Calculated properties

- C8H5NO4 [Pna21]: r2SCAN+rVV10 shifted to the HSE06 gap onset of direct absorption at 1 per μm 3.95 eV, calculated onset above band gap 0.06 eV, onset of direct absorption at 10 per μm 4.05 eV, direct absorption at 589 nm 0.00 per μm, efficiency of an ideal solar cell 0.5 μm thick by direct absorption 0.0 %
- Sn2CoLa6 [Fm-3m]: r²SCAN nearest neighbours (La–Co) 2.62 Å, nearest neighbours (La–Sn) 3.67 Å
- Cs2CuC2O6 [Fdd2]: r2SCAN+U field gradient Vzz (Cs) 5.06 ×10²¹ V/m², field gradient's asymmetry (Cs) 0.43, quadrupole coupling size (Cs) 0.419 MHz, highest NQR line (Cs) 0.088 MHz, field gradient Vzz (Cu) -10.5 ×10²¹ V/m², field gradient's asymmetry (Cu) 0.20
- AgAcCaTe3 [P2_1/m], Zr_Ac: HSE06 transition level above valence band (+1/0) 1.03 eV, transition level below conduction band (+1/0) 0.45 eV
- MoW2Nb3 [P2/m], under uniaxial strain of +0.75% in the [001] direction: r²SCAN lowest optical phonon at the zone centre (negative if imaginary) 104.8 cm⁻¹
- RhSrO3 [Pnma]: r²SCAN net magnetic moment 0.2 μB/atom
- MoCu3As2 [P-4m2]: MS-B86bl density of states within about 0.2 eV of the Fermi level 0.307 states/eV per atom
- Zr2YCa3N6 [C2/m]: r²SCAN resistivity times mean free path along worst axis 23.8 ×10⁻¹⁶ Ω m²
- RhNiCuF6 [P4_2nm]: r2SCAN+U (remark: has imaginary modes; may be too low, without LO-TO splitting) highest phonon frequency 526 cm-1
- NpY4S5 [I4/mmm]: r²SCAN calculated band gap 0.0 eV
- Be2PN3 [Cmc21]: r²SCAN density 3.23 g/cm³, energy above competing phases -164 meV/atom, cohesive energy 5.39 eV/atom
- TmDy3Na4Se8 [R-3m]: r2SCAN+rVV10 electron density of states mass 1.0 m_e, effective density of conduction states at 300 K 2.5e+19 per cm³, distance to the next conduction band 0.01 eV, hole mass 0.73 m_e, hole density of states mass 1.4 m_e, effective density of valence states at 300 K 4.4e+19 per cm³
- Pb3ZnSTeSe2 [Amm2]: r2SCAN+rVV10+SOC formation energy -0.5 eV/atom
- NiTiSc [Pnma]: r²SCAN mean Bader basin volume (Sc) 11.9 Å³, mean Bader basin volume (Ti) 12.7 Å³, mean Bader basin volume (Ni) 25.6 Å³
- Sn4ZnCo2 [R-3m]: r²SCAN lattice constant a 4.215 Å, lattice constant c 26.00 Å, density 8.194 g/cm³, mean distance to the nearest neighbour 2.565 Å
- Ho2DyLi3Te6 [C2/m]: r2SCAN+rVV10 formation energy -1.5 eV/atom
- Pt3Ni3Cr2 [Pmmm]: r²SCAN magnetisation 0.50 T, spin polarisation at Fermi level 90 %
- ML zirconium disulfide in contact with zirconium carbide (100): r2SCAN+rVV10 unrelaxed work of separation 1.057 J/m², spacing 2.819 Å, work function of the contact 3.905 eV, change of vacuum level on adding the sheet 1.291 eV
- Zn4Mg7GeO12 [P3m1]: r2SCANh net magnetic moment 0.0 μB/atom
- paramontroseite VO2, shear strain of +5.4% between the [001] and [100] directions: BEEF-vdW net magnetic moment 0.3 μB/atom
- Zn5Pd3La2 [Ibam]: r²SCAN field gradient Vzz (La) 3.60 ×10²¹ V/m², field gradient's asymmetry (La) 0.55, quadrupole coupling size (La) 17.9 MHz, highest NQR line (La) 3.72 MHz
- In5N4P [R3m], under uniaxial strain of -1.5% in the [0001] direction: r²SCAN density of states within about 0.2 eV of the Fermi level 0.066 states/eV per atom, energy relative to the unstrained cell 2.237 meV/atom, uniaxial stress, positive in tension -2.672 GPa
- GaY [Pm-3m]: r²SCAN unscreened plasma energy of free electrons 4.23 eV, lowest plasmon 13.63 eV, interband onset 0.48 eV, plasmonic quality −ε1/ε2 at 633 nm 0.10, sunlight absorbed by an opaque piece 39 %, daylight through a 10 nm film 15 %
- ferroelectric orthorhombic ZrO2, Al_Zr: r2SCAN with HSE06 band edges (remark: further charges may be stable) transition level above valence band (+1/-1) 1.22 eV, transition level below conduction band (+1/-1) 4.27 eV
- Zr8Cu3N8S6 [R-3m]: r²SCAN formation energy -1.6 eV/atom
- Nb2C [P-3m1], (10-10)-plane biaxial strain: +0.75%: r²SCAN volume 14 Å³/atom
- Sn6Fe6Sc [P6/mmm]: r²SCAN density 8.16 g/cm³, energy above competing phases 51 meV/atom, cohesive energy 4.03 eV/atom, states at Fermi level 0.45 per eV per atom
- AlZnIr2Co2V2 [P-4m2]: r²SCAN field gradient Vzz (Co) 0.68 ×10²¹ V/m², quadrupole coupling size (Co) 6.93 MHz, highest NQR line (Co) 1.45 MHz, field gradient Vzz (Zn) 0.18 ×10²¹ V/m², field gradient's asymmetry (Zn) 0.00
- Ba2FeO4 [I4/mmm]: r2SCAN+U net magnetic moment 0.6 μB/atom
- I [Immm]: r2SCAN+rVV10 electrons per atom (filled shells, I 5p) 5.0, band centre from the Fermi level (filled shells, I 5p) -2.05 eV
- ML tin disulfide in contact with osmium(0001): r2SCAN+rVV10 (remark: the sheet didn't stay whole) unrelaxed work of separation 7.07 J/m², spacing 1.72 Å, work function of the contact 5.41 eV, change of vacuum level on adding the sheet 0.294 eV
- WNbBa2O6 [Fm-3m]: r2SCAN+U mean Bader charge (Ba) 1.58 e, mean Bader charge (Nb) 2.76 e, mean Bader charge (W) 2.13 e, mean Bader charge (O) -1.34 e